Crystal	Space group	Case	Method	Remark	Result
Sc4OsCd3	P4/mmm	-	r2SCAN	-	Im ε_inter at ħω = 0.5 eV 36; Im ε_inter at ħω = 0.75 eV 14; Im ε_inter at ħω = 1 eV 12; Im ε_inter at ħω = 1.25 eV 11; Im ε_inter at ħω = 1.5 eV 13; Im ε_inter at ħω = 2 eV 17
F-43m InSb(110) grown on R-3m RbLaO2(10-14)	-	-	r2SCAN+rVV10 with HSE06 band edges	-	hole barrier from InSb into RbLaO2 1.94 eV; electron barrier from RbLaO2 into InSb -2.71 eV
Nb2Fe3Co	P63/mmc	at 4 GPa	PBEsol	-	N(E) within ~0.4 eV of E_F 1.291 states/eV per atom; spin polarisation in the vicinity of the Fermi level 8.01 %; highest spin moment of any atom 0.892 Bohr magnetons; magnetocrystalline anisotropy energy (positive for an easy axis) 0.015 meV per atom; MAE per unit volume (positive for easy-axis anisotropy) 0.199 MJ/m³; atomic orbital magnetic moment (most magnetic element) 0.022 Bohr magnetons
P21/c ZnAs2(100) on R-3 SbI3(01-12)	-	-	r2SCAN+rVV10	-	interface separation energy 0.53 J/m2; minimum atom–atom distance between film and substrate 2.74 angstrom; interfacial dipole shift -0.31 eV
Ag2MgSiS4	I-4	substitutional Dy on the Ag site, site 2c at 0 0.5 0.25	r2SCAN with HSE06 band edges	further charges may be stable; 4f levels left out	charge-state transition level (+1/+2) referenced to the VBM 1.94 eV; charge-state transition level (+1/+2) under the CBM 0.99 eV; charge-state transition level (0/+1) referenced to the VBM 2.55 eV; charge-state transition level (0/+1) under the CBM 0.38 eV
Lu2Pd3ZnSi4	P-4m2	-	HSE06	without LO-TO splitting	highest optical phonon frequency at Γ 379 cm^-1
Co2BeB	P-6m2	(21-30) facet	r2SCAN	-	surface energy 2.13 J/m2
Y2TaCo2	Immm	-	r2SCAN	metallic, and in good metals electrons carry most of the heat	K/G 3.17; longitudinal sound velocity 4.11 km s⁻¹; transverse acoustic velocity 1.94 km s⁻¹; mean sound velocity v_m 2.18 km s⁻¹; Debye temperature T_D 242 K; glass limit of κ_lat 0.62 W m⁻¹ K⁻¹
MoRh2Ir	Cmcm	-	r2SCAN	-	molybdenum 4d occupation number per atom 5.1; centroid of the occupied Mo 4d PDOS (E_F = 0) -3.51 eV; rhodium 4d occupation number per atom 8.1; centroid of the occupied Rh 4d PDOS (E_F = 0) -3.54 eV; iridium 5d occupation number per atom 7.8; centroid of the occupied Ir 5d PDOS (E_F = 0) -3.83 eV
SrMg9Al2	I41/amd	-	r2SCAN	-	450 nm reflectance 82 %; 550 nm reflectance 80 %; 633 nm reflectance 78 %; 650 nm reflectance 78 %
La2Ni15Au2	R-3m	-	r2SCAN	-	cell volume per atom 13.5 Å³/atom
RbAgS3	C2/c	(001) surface, 14.0 Å film	HSE06	-	computed band gap 2.59 eV
NH4CoPO4·H2O	Pmn21	-	r2SCAN+U+rVV10 shifted to the HSE06 gap	-	direct-transition absorption onset at α = 1 × 10⁴ cm⁻¹ 4.93 eV; computed absorption onset relative to the band gap 0.29 eV; direct-transition absorption onset at α = 10 × 10⁴ cm⁻¹ 7.23 eV; α_dir(589 nm) 0.00 per μm; ideal solar cell efficiency for a 0.5 μm thick absorber with direct absorption only 0.0 %
Sc2Rh2In	Immm	-	r2SCAN	-	electronic DOS at the Fermi energy 0.64 per eV per atom
Ag2MgGeTe4	Pc	-	strained cells' levels (r2SCAN, without spin-orbit coupling)	-	conduction-band deformation potential 3.6 eV
ScMg2Rh2	I4/mmm	-	r2SCAN	-	formation enthalpy -0.70 eV atom⁻¹